Simulation summary

| formula | symmetry | method | remark | result |
|---|---|---|---|---|
| ScB2 contact on ZnS(110) | - | r2SCAN with HSE06 band edges | this method failed its lab check | n-SBH 1.39 eV; p-SBH 1.96 eV |
| lanthanum magnesium iron carbide La2MgFeC | P4/mmm | r2SCAN meta-GGA | - | n(La 5d) per atom summed over filled states 2.5; lanthanum 5d band centre (filled states only, Fermi level at zero) -1.56 eV; n(La 4f) per atom summed over filled states 0.2; lanthanum 4f band centre (filled states only, Fermi level at zero) -1.27 eV; n(Fe 3d) per atom summed over filled states 6.6; iron 3d band centre (filled states only, Fermi level at zero) -2.19 eV |